DFT results

[HSE06] InScCu₂O₄ (space group #164): clamped-ion dielectric permittivity ε(∞) = 4.50, index of refraction = 2.12, double refraction = 0.174, below-gap reflectance = 0.129, electronic polarizability α_e = 13.6 Å³ per formula unit
[PBEsol+DMFT] HRhS2 (space group Pmn21): long-time d-shell moment in the paramagnet (maximum over sites) = 0.000 Bohr magnetons, max. instantaneous d moment = 1.173 Bohr magnetons
[r²SCAN] PdSc₃ (space group #62): DOS at E_F = 1.18 per eV per atom
[r²SCAN+rVV10 with HSE06 band edges] TiAl(110) [P4/mmm]/InGaN₂(100) [Pmc2₁] [wurtzite (11-20)] interface (remark: this method failed a lab check: a barrier's change between two metals on one substrate): n-SBH = -0.34 eV, p-SBH = 1.93 eV
[r²SCAN] HfSi on Si(110), with segregated P: interfacial energy σ = 1.26 J/m^2
[GGA-PBEsol] FeLiO₂ (space group #141), AFM ↑↓↑↓: near-Fermi-level density of states (DOS, window half-width ≈ 0.4 eV) = 0.834 states/eV per atom
[GGA-PBEsol] Zn₂CdBe₂S₅ (space group #160): minimum optical phonon frequency ω_min at the Γ point (imaginary modes negative) = 42.39 cm⁻¹, direction-averaged optical dielectric constant = 5.895, isotropically averaged refractive index n(λ → ∞) = 2.428, double refraction (n_e − n_o) = 0.074
[r²SCAN] InCa₂SbO₆ (space group #14): rms displacement u_rms of Ca along [100] at T = 298 K = 0.081 angstrom, root-mean-square displacement of calcium atoms along b at 298 K = 0.077 angstrom, u_rms of Ca along c at 298 K = 0.087 angstrom, rms displacement u_rms of In along [100] at T = 298 K = 0.062 angstrom, root-mean-square displacement of indium atoms along b at 298 K = 0.059 angstrom, u_rms of In along c at 298 K = 0.060 angstrom
[r²SCAN] Ca2Rh2Zn3 (space group C2/m): elastic constant C11 = 82.5 GPa, elastic constant C12 = 40.0 GPa, elastic constant C13 = 35.3 GPa, elastic constant C22 = 133 GPa, elastic constant C23 = 75.4 GPa, elastic constant C33 = 111 GPa
[vdW-DF-C09] Co₅FeMn₆ (space group #71), (0 0 1) surface plane, 17.8 Å thick (remark: doubtful: it includes the strain energy of another functional's geometry): surface energy = 3.15 J/m^2
[r²SCAN] IrSrSi₃ (space group #107): calculated density = 6.63 g/cc, energy above the convex hull of competing phases = -32 meV/atom, E_coh per atom = 5.23 eV per atom, DOS at the Fermi level = 0.35 per eV per atom
[r²SCAN+rVV10] PbUBr6 (space group C2/c): energy above the convex hull = 20 meV/atom, E_coh per atom = 3.63 eV per atom, calculated density = 5.21 g/cc, formation enthalpy with spin-orbit coupling = -1.349 eV per atom
[r²SCAN+rVV10] AuSO₄ (space group #61): effective hole mass parallel to a = 4.9 m_0, hole effective mass along the c axis = 7.7 m_0, hole effective mass along the b axis = 28 m_0
[r²SCAN] Hf₂YbH₇ (space group #107): imaginary part of the dielectric constant due to interband transitions at 0.5 eV = 35, imaginary part of the dielectric constant due to interband transitions at 0.75 eV = 41, imaginary part of the dielectric constant due to interband transitions at 1 eV = 25, imaginary part of the dielectric constant due to interband transitions at 1.25 eV = 20, imaginary part of the dielectric constant due to interband transitions at 1.5 eV = 18, imaginary part of the dielectric constant due to interband transitions at 2 eV = 11
[r²SCAN+rVV10 with HSE06 band edges] SiO₂(001) [P4₁2₁2]/ZnP₂(001) [P4₃2₁2] stack: valence band offset (SiO₂ relative to ZnP₂) = -3.20 eV, conduction band offset (SiO₂ relative to ZnP₂) = 2.23 eV
[HSE06+SOC] Ca₅P₈ (space group #12): intrinsic Seebeck coefficient at 900 K = -438 μV K⁻¹
[r²SCAN+rVV10] TbPbKBr₆ (space group #163): mean atomic volume = 36.7 Å3/atom
[PBEsol+DMFT] IrNi3 (space group P4/mmm), (110) surface, 7.3 Å film: long-time d-shell moment in the paramagnet (maximum over sites) = 0.586 Bohr magnetons, max. instantaneous d moment = 1.054 Bohr magnetons, QP mass enhancement = 1.876
[r²SCAN+rVV10] NpNaK₂Se₄ (space group #10): formation energy per atom = -1.42 eV per atom
[r²SCAN] ZnPt₂Ba₆ (space group #162) (remark: metallic, and in good metals electrons carry most of the heat): Pugh ratio (K/G) = 2.10, compressional wave velocity = 2.41 km s⁻¹, sound velocity v_T (shear mode) = 1.30 km s⁻¹, average acoustic velocity = 1.45 km s⁻¹, θ_D = 120 K, minimal lattice thermal conductivity (k_min) = 0.21 W/mK
[r²SCAN] Au₄V (space group #87): V_zz(V) = 0.95 ×10²¹ V/m², vanadium electric field gradient (EFG) asymmetry parameter = 0.42, V NQCC (absolute value) = 1.20 MHz, frequency of the uppermost V NQR line = 0.252 MHz
[r²SCAN] ZrHf₂Si₂ (space group #127) (remark: metallic, and in good metals electrons carry most of the heat): Pugh ratio (K/G) = 1.45, compressional wave velocity = 5.48 km s⁻¹, sound velocity v_T (shear mode) = 3.28 km s⁻¹, average acoustic velocity = 3.63 km s⁻¹, θ_D = 411 K, minimal lattice thermal conductivity (k_min) = 0.97 W/mK
[r²SCAN+U] TaMnCa₂O₆ (space group #14): Mn NQCC (absolute value) = 49.6 MHz, frequency of the uppermost Mn NQR line = 14.9 MHz, V_zz(Ta) = 14.8 ×10²¹ V/m², tantalum electric field gradient (EFG) asymmetry parameter = 0.29, Ta NQCC (absolute value) = 1137 MHz, frequency of the uppermost Ta NQR line = 241 MHz
[HSEsol] marokite (Mn₂CaO₄): calculated direct gap E_g^dir = 3.76 eV
[r²SCAN with HSE06 band edges] Sr₆YAlB₆O₁₈ (space group #148), F replacing O (FO), 18f site at (0.01, 0.26, 0.2), most favorable growth conditions for the defect (remark: further charges may be stable): defect formation energy at mid-gap = 0.78 eV
[r²SCAN with HSE06 band edges] Sr₃Ge₂B₆O₁₆ (space group #2), F replacing O (FO), lattice site 2i, frac. coords [0.19, 0.32, 0.99]: FWHM at 300 K of the luminescence from hole capture by a centre of charge -1 = 1.09 eV
[r²SCAN+U and HSE06] MnMgB₂O₅ (space group #2): maximum polar LO phonon wavenumber = 1547 cm⁻¹
[r²SCAN+SOC] InNaSi₂O₆ clinopyroxene, conduction electrons: Seebeck coefficient S at T = 900 K and doping concentration 1e+18 cm⁻³ = -531 μV K⁻¹, Seebeck coefficient S at T = 900 K and doping concentration 1e+19 cm⁻³ = -335 μV K⁻¹, Seebeck coefficient S at T = 900 K and doping concentration 1e+20 cm⁻³ = -153 μV K⁻¹
[r²SCAN+U] SnCr₂MnO₆ (space group #146): site-resolved magnetic moment (Mn) = -4.15 Bohr magnetons
[r²SCAN+U] IrMn₂Ba₃O₉ (space group #166): energy above the convex hull = 25 meV/atom, calculated density = 7.07 g/cc, formation enthalpy with spin-orbit coupling = -2.313 eV per atom
[r²SCAN+SOC] BiCaO₃ (space group #146), conduction electrons (remark: The undoped crystal's own electrons and holes change the coefficient by 10 μV/K or more up to 10¹⁸ per cm³ at 900 K, and the second set's often at heavier doping and lower temperature too. Those values hang on the gap, and on giving electrons and holes the same relaxation time. r2SCAN usually makes a gap too narrow. HSE06 gives these bands a gap of 1.66 eV): maximum power factor per unit relaxation time (PF/τ) at 300 K = 11 ×10¹⁰ W/(m K² s), maximum power factor per unit relaxation time (PF/τ) at 600 K = 29 ×10¹⁰ W/(m K² s), maximum power factor per unit relaxation time (PF/τ) at 900 K = 45 ×10¹⁰ W/(m K² s)
[r²SCAN+rVV10] La₂GeAt₂ (space group #166): effective mass of electrons = 0.47 m_0